DFT results

Compound, Symmetry, Theory, Remark, Cell volume per atom [Å^3/atom]
Fe-Rh-Pd-Ni compound Fe3Rh2PdNi6, Pmm2, HSE12s, doubtful: the cell isn't fully relaxed, 13.1